Simulation summary

We ran r2SCAN on PdCu2Zn6 (space group P-62m) and found that its interband part of Im ε(ω) at a photon energy of 3 eV is 14 and its interband part of Im ε(ω) at a photon energy of 5 eV is 5.0.
We ran r2SCAN on Fe₂CoSi (space group No. 71) and found that its interband part of Im ε(ω) at a photon energy of 0.5 eV is 44, its interband part of Im ε(ω) at a photon energy of 0.75 eV is 27, its interband part of Im ε(ω) at a photon energy of 1 eV is 24, its interband part of Im ε(ω) at a photon energy of 1.25 eV is 21, its interband part of Im ε(ω) at a photon energy of 1.5 eV is 19 and its interband part of Im ε(ω) at a photon energy of 2 eV is 17.
When Y₂Ag (space group No. 63) is calculated with r2SCAN, the interband part of Im ε(ω) at a photon energy of 3 eV is 7.1 and the interband part of Im ε(ω) at a photon energy of 5 eV is 4.2.
When Sr2PtBiN (space group P4/mmm) is calculated with r2SCAN+rVV10, the interband part of Im ε(ω) at a photon energy of 3 eV is 9.2 and the interband part of Im ε(ω) at a photon energy of 5 eV is 6.0.
When Ba₂GaSn₂ (space group No. 38) is calculated with r2SCAN, the interband part of Im ε(ω) at a photon energy of 3 eV is 12 and the interband part of Im ε(ω) at a photon energy of 5 eV is 6.8.
We ran r2SCAN on MnFe₆Co (space group No. 166) and found that its interband part of Im ε(ω) at a photon energy of 0.5 eV is 55, its interband part of Im ε(ω) at a photon energy of 0.75 eV is 50, its interband part of Im ε(ω) at a photon energy of 1 eV is 31, its interband part of Im ε(ω) at a photon energy of 1.25 eV is 22, its interband part of Im ε(ω) at a photon energy of 1.5 eV is 20 and its interband part of Im ε(ω) at a photon energy of 2 eV is 18.
We ran r2SCAN on Y2Pd2Pb (space group P4/mbm) and found that its interband part of Im ε(ω) at a photon energy of 0.5 eV is 53, its interband part of Im ε(ω) at a photon energy of 0.75 eV is 46, its interband part of Im ε(ω) at a photon energy of 1 eV is 36, its interband part of Im ε(ω) at a photon energy of 1.25 eV is 20, its interband part of Im ε(ω) at a photon energy of 1.5 eV is 18 and its interband part of Im ε(ω) at a photon energy of 2 eV is 17.
We ran r2SCAN on Ba₂Pd₄Al₃ (space group No. 64) and found that its interband part of Im ε(ω) at a photon energy of 3 eV is 10 and its interband part of Im ε(ω) at a photon energy of 5 eV is 6.0.
We ran r2SCAN on CrNiPd₂ (space group No. 123) and found that its interband part of Im ε(ω) at a photon energy of 3 eV is 12 and its interband part of Im ε(ω) at a photon energy of 5 eV is 6.7.
We ran r2SCAN on ScIr₂Ga₄ (space group No. 166) and found that its interband part of Im ε(ω) at a photon energy of 0.5 eV is 25, its interband part of Im ε(ω) at a photon energy of 0.75 eV is 22, its interband part of Im ε(ω) at a photon energy of 1 eV is 16, its interband part of Im ε(ω) at a photon energy of 1.25 eV is 17, its interband part of Im ε(ω) at a photon energy of 1.5 eV is 15 and its interband part of Im ε(ω) at a photon energy of 2 eV is 12.
We ran r2SCAN on Zr₆Zn₂₃Si (space group No. 225) and found that its interband part of Im ε(ω) at a photon energy of 0.5 eV is 70, its interband part of Im ε(ω) at a photon energy of 0.75 eV is 54, its interband part of Im ε(ω) at a photon energy of 1 eV is 47, its interband part of Im ε(ω) at a photon energy of 1.25 eV is 31, its interband part of Im ε(ω) at a photon energy of 1.5 eV is 28 and its interband part of Im ε(ω) at a photon energy of 2 eV is 24.
When Nb3Rh2Pd (space group P4/mmm) is calculated with r2SCAN, the interband part of Im ε(ω) at a photon energy of 0.5 eV is 86, the interband part of Im ε(ω) at a photon energy of 0.75 eV is 45, the interband part of Im ε(ω) at a photon energy of 1 eV is 37, the interband part of Im ε(ω) at a photon energy of 1.25 eV is 33, the interband part of Im ε(ω) at a photon energy of 1.5 eV is 34 and the interband part of Im ε(ω) at a photon energy of 2 eV is 31.
We ran r2SCAN on TiCuZn₂ (space group No. 123) and found that its interband part of Im ε(ω) at a photon energy of 0.5 eV is 63, its interband part of Im ε(ω) at a photon energy of 0.75 eV is 40, its interband part of Im ε(ω) at a photon energy of 1 eV is 20, its interband part of Im ε(ω) at a photon energy of 1.25 eV is 14, its interband part of Im ε(ω) at a photon energy of 1.5 eV is 15 and its interband part of Im ε(ω) at a photon energy of 2 eV is 14.
We ran r2SCAN on MgAgAu₁₄ (space group No. 123) and found that its interband part of Im ε(ω) at a photon energy of 0.5 eV is 63, its interband part of Im ε(ω) at a photon energy of 0.75 eV is 22, its interband part of Im ε(ω) at a photon energy of 1 eV is 10, its interband part of Im ε(ω) at a photon energy of 1.25 eV is 5.9, its interband part of Im ε(ω) at a photon energy of 1.5 eV is 3.8 and its interband part of Im ε(ω) at a photon energy of 2 eV is 1.9.
When Y₃PtGa₃Ge₂ (space group No. 189) is calculated with r2SCAN, the interband part of Im ε(ω) at a photon energy of 0.5 eV is 26, the interband part of Im ε(ω) at a photon energy of 0.75 eV is 21, the interband part of Im ε(ω) at a photon energy of 1 eV is 12, the interband part of Im ε(ω) at a photon energy of 1.25 eV is 17, the interband part of Im ε(ω) at a photon energy of 1.5 eV is 21 and the interband part of Im ε(ω) at a photon energy of 2 eV is 23.
When Hf₂MoRu (space group No. 123) is calculated with r2SCAN, the interband part of Im ε(ω) at a photon energy of 3 eV is 18 and the interband part of Im ε(ω) at a photon energy of 5 eV is 11.
We ran r2SCAN on YAu₆Al (space group No. 12) and found that its interband part of Im ε(ω) at a photon energy of 3 eV is 8.0 and its interband part of Im ε(ω) at a photon energy of 5 eV is 6.3.
When Hf₅TiN₅ (space group No. 12) is calculated with r2SCAN, the interband part of Im ε(ω) at a photon energy of 0.5 eV is 94, the interband part of Im ε(ω) at a photon energy of 0.75 eV is 57, the interband part of Im ε(ω) at a photon energy of 1 eV is 41, the interband part of Im ε(ω) at a photon energy of 1.25 eV is 28, the interband part of Im ε(ω) at a photon energy of 1.5 eV is 22 and the interband part of Im ε(ω) at a photon energy of 2 eV is 10.
We ran r2SCAN on SrCaAgGa (space group No. 216) and found that its interband part of Im ε(ω) at a photon energy of 0.5 eV is 80, its interband part of Im ε(ω) at a photon energy of 0.75 eV is 22, its interband part of Im ε(ω) at a photon energy of 1 eV is 12, its interband part of Im ε(ω) at a photon energy of 1.25 eV is 7.2, its interband part of Im ε(ω) at a photon energy of 1.5 eV is 6.4 and its interband part of Im ε(ω) at a photon energy of 2 eV is 9.2.
We ran r2SCAN on Sc₂TiZn₆ (space group No. 191) and found that its interband part of Im ε(ω) at a photon energy of 0.5 eV is 24, its interband part of Im ε(ω) at a photon energy of 0.75 eV is 21, its interband part of Im ε(ω) at a photon energy of 1 eV is 31, its interband part of Im ε(ω) at a photon energy of 1.25 eV is 30, its interband part of Im ε(ω) at a photon energy of 1.5 eV is 24 and its interband part of Im ε(ω) at a photon energy of 2 eV is 14.
When Hf₂TiNi₄Si₄ (space group No. 71) is calculated with r2SCAN, the interband part of Im ε(ω) at a photon energy of 3 eV is 13 and the interband part of Im ε(ω) at a photon energy of 5 eV is 11.
We ran r2SCAN on CrCoPt₂ (space group No. 123) and found that its interband part of Im ε(ω) at a photon energy of 0.75 eV is 40, its interband part of Im ε(ω) at a photon energy of 1 eV is 39, its interband part of Im ε(ω) at a photon energy of 1.25 eV is 38, its interband part of Im ε(ω) at a photon energy of 1.5 eV is 43 and its interband part of Im ε(ω) at a photon energy of 2 eV is 36.
We ran r2SCAN on YMg₂Ni (space group No. 63) and found that its interband part of Im ε(ω) at a photon energy of 3 eV is 6.7 and its interband part of Im ε(ω) at a photon energy of 5 eV is 4.0.
We ran r2SCAN on Sc₄AsP₃ (space group No. 65) and found that its interband part of Im ε(ω) at a photon energy of 3 eV is 11 and its interband part of Im ε(ω) at a photon energy of 5 eV is 11.
We ran r2SCAN on LaPt2Al4Si (space group P4/nmm) and found that its interband part of Im ε(ω) at a photon energy of 0.5 eV is 80, its interband part of Im ε(ω) at a photon energy of 0.75 eV is 43, its interband part of Im ε(ω) at a photon energy of 1 eV is 28, its interband part of Im ε(ω) at a photon energy of 1.25 eV is 19, its interband part of Im ε(ω) at a photon energy of 1.5 eV is 10 and its interband part of Im ε(ω) at a photon energy of 2 eV is 11.
When LaNiAl₃ (space group No. 62) is calculated with r2SCAN, the interband part of Im ε(ω) at a photon energy of 3 eV is 16 and the interband part of Im ε(ω) at a photon energy of 5 eV is 8.9.
We ran r2SCAN on CaAg₇Al₅ (space group No. 44) and found that its interband part of Im ε(ω) at a photon energy of 0.5 eV is 119, its interband part of Im ε(ω) at a photon energy of 0.75 eV is 63, its interband part of Im ε(ω) at a photon energy of 1 eV is 46, its interband part of Im ε(ω) at a photon energy of 1.25 eV is 39, its interband part of Im ε(ω) at a photon energy of 1.5 eV is 29 and its interband part of Im ε(ω) at a photon energy of 2 eV is 22.
We ran r2SCAN on La₂Pt₄AlGe₃ (space group No. 115) and found that its interband part of Im ε(ω) at a photon energy of 0.5 eV is 69, its interband part of Im ε(ω) at a photon energy of 0.75 eV is 50, its interband part of Im ε(ω) at a photon energy of 1 eV is 28, its interband part of Im ε(ω) at a photon energy of 1.25 eV is 19, its interband part of Im ε(ω) at a photon energy of 1.5 eV is 15 and its interband part of Im ε(ω) at a photon energy of 2 eV is 11.
When YScZn₂ (space group No. 225) is calculated with r2SCAN, the interband part of Im ε(ω) at a photon energy of 3 eV is 14 and the interband part of Im ε(ω) at a photon energy of 5 eV is 6.2.
When Nb6CoGa2 (space group P-62m) is calculated with r2SCAN, the interband part of Im ε(ω) at a photon energy of 3 eV is 19 and the interband part of Im ε(ω) at a photon energy of 5 eV is 13.
We ran r2SCAN on LuRu (space group No. 221) and found that its interband part of Im ε(ω) at a photon energy of 3 eV is 8.7 and its interband part of Im ε(ω) at a photon energy of 5 eV is 16.
When La₆NTe₅ (space group No. 12) is calculated with r2SCAN+rVV10, the interband part of Im ε(ω) at a photon energy of 3 eV is 4.6 and the interband part of Im ε(ω) at a photon energy of 5 eV is 8.5.